PdPtZnZr [Imm2]
functional: PBEsol
aggregate Young's modulus Y (VRH): 38.88 GPa
Voigt-Reuss-Hill Poisson ratio ν$_{VRH}$: 0.463